Calculated properties

C5H4N2O5Sr [No. 14] by r2SCAN+rVV10 → formation energy -1.0 eV per atom
BaSr3Au4Sn4 [No. 12] by TPSS (remark: doubtful: it includes the strain energy of another functional's geometry) → formation energy -0.7 eV per atom
Pt2Cu3Zn8 [No. 12] by r2SCAN meta-GGA → Re(ε) at 633 nm -12, Im(ε) at 633 nm 14
AgSeO4 [No. 2] by r2SCAN meta-GGA → effective hole mass 25° away from the [11−1] direction 2.2 m_e, effective hole mass 2° away from the [011] direction 6.5 m_e, hole effective mass mh* at 12° from the (100) normal 12 m_e